Calculated properties

BaAu4Sn4 in C2/m
functional: DFT (r2SCAN)
permittivity at 633 nm (ε1): -8.9
permittivity at 633 nm (ε2): 18

MgAuGe in F-43m
functional: DFT (r2SCAN)
permittivity at 633 nm (ε1): -6.4
permittivity at 633 nm (ε2): 5.5

Ca5AuGa4 in P4/mmm
functional: DFT (r2SCAN)
permittivity at 633 nm (ε1): -11
permittivity at 633 nm (ε2): 9.1

LaCu3Zn2 in Cmmm
functional: DFT (r2SCAN)
permittivity at 633 nm (ε1): -11
permittivity at 633 nm (ε2): 9.3

La2PdCuSi2 in P-6m2
functional: DFT (r2SCAN)
permittivity at 633 nm (ε1): -3.9
permittivity at 633 nm (ε2): 8.6

RhSbO4 in Cmmm
functional: DFT (r2SCAN)
permittivity at 633 nm (ε1): 7.5
permittivity at 633 nm (ε2): 1.2

Zr2NbBi in P4/mmm
functional: DFT (r2SCAN)
permittivity at 633 nm (ε1): 7.4
permittivity at 633 nm (ε2): 25

ZrRhAl in Pnma
functional: DFT (r2SCAN)
permittivity at 633 nm (ε1): 1.5
permittivity at 633 nm (ε2): 22

SrCu2In5 in Immm
functional: DFT (r2SCAN)
permittivity at 633 nm (ε1): -20
permittivity at 633 nm (ε2): 31

La6RuRhIr2 in R3
functional: DFT (r2SCAN)
permittivity at 633 nm (ε1): 4.9
permittivity at 633 nm (ε2): 19

Ca3Ni3Cu in Cmcm
functional: DFT (r2SCAN)
permittivity at 633 nm (ε1): -1.6
permittivity at 633 nm (ε2): 16

Pd3BBi in Pm-3m
functional: DFT (r2SCAN)
permittivity at 633 nm (ε1): 14
permittivity at 633 nm (ε2): 11

Ba2Cu3Al5 in Ibam
functional: DFT (r2SCAN)
permittivity at 633 nm (ε1): -6.1
permittivity at 633 nm (ε2): 14

RhPtZnIn in Pmmm
functional: DFT (r2SCAN)
permittivity at 633 nm (ε1): -3.7
permittivity at 633 nm (ε2): 17

Pd15Sn4Te in P4/mmm
functional: DFT (r2SCAN)
permittivity at 633 nm (ε1): -8.5
permittivity at 633 nm (ε2): 34

CuAg2 in I4/mmm
functional: DFT (r2SCAN)
permittivity at 633 nm (ε1): -15
permittivity at 633 nm (ε2): 3.3

Zr4NbZn3 in P4/mmm
functional: DFT (r2SCAN)
permittivity at 633 nm (ε1): 4.2
permittivity at 633 nm (ε2): 22

Ca2AgGa4Al3 in P-4m2
functional: DFT (r2SCAN)
permittivity at 633 nm (ε1): 0.00
permittivity at 633 nm (ε2): 21

SrIr2Ga9 in P6/mmm
functional: DFT (r2SCAN)
permittivity at 633 nm (ε1): 12
permittivity at 633 nm (ε2): 39

Sr3Pd6In2 in Im-3m
functional: DFT (r2SCAN)
permittivity at 633 nm (ε1): -5.9
permittivity at 633 nm (ε2): 13

Sr2Ca2Zn3 in R-3m
functional: DFT (r2SCAN)
permittivity at 633 nm (ε1): -6.2
permittivity at 633 nm (ε2): 7.7

Pd3In7 in Im-3m
functional: DFT (r2SCAN)
permittivity at 633 nm (ε1): -12
permittivity at 633 nm (ε2): 30

Hf3Co2Ru in P4/mmm
functional: DFT (r2SCAN)
permittivity at 633 nm (ε1): 8.6
permittivity at 633 nm (ε2): 16

MgIr2Ge in P4/mmm
functional: DFT (r2SCAN)
permittivity at 633 nm (ε1): 5.3
permittivity at 633 nm (ε2): 17

ScHfRhGa in P4mm
functional: DFT (r2SCAN)
permittivity at 633 nm (ε1): 0.64
permittivity at 633 nm (ε2): 19

CaUP2 in R-3m
functional: DFT (r2SCAN)
permittivity at 633 nm (ε1): 8.0
permittivity at 633 nm (ε2): 12

La2Ni3 in Cmce
functional: DFT (r2SCAN)
permittivity at 633 nm (ε1): -2.8
permittivity at 633 nm (ε2): 26

Ba2AuIn3Sn4 in P-4m2
functional: DFT (r2SCAN)
permittivity at 633 nm (ε1): -3.5
permittivity at 633 nm (ε2): 23

Ti6C4Bi in Cmcm
functional: DFT (r2SCAN)
permittivity at 633 nm (ε1): 6.3
permittivity at 633 nm (ε2): 17

Zr4CN3 in Pm-3m
functional: DFT (r2SCAN)
permittivity at 633 nm (ε1): -9.2
permittivity at 633 nm (ε2): 2.6

Zn6InGa2 in P4/mmm
functional: DFT (r2SCAN)
permittivity at 633 nm (ε1): -31
permittivity at 633 nm (ε2): 22

Y2Rh4Pt2B in I4/mmm
functional: DFT (r2SCAN)
permittivity at 633 nm (ε1): 9.4
permittivity at 633 nm (ε2): 22